Simulation summary

Eu₂Cu(SO₄)₂(OH)₄ (space group P2₁/c), 151Eu Mössbauer spectrum / r2SCAN / Eu isomer shift relative to EuF₃: -1.1 mm/s
EuGe(BO₃)₂ (space group R3̄), 151Eu Mössbauer spectrum / r2SCAN / Eu isomer shift relative to EuF₃: -14.0 mm/s / Mössbauer quadrupole coupling of europium: -17.93 mm/s / electric field gradient Vzz at Eu: -14.3 ×10²¹ V/m² / quadrupole asymmetry parameter for europium: 0.00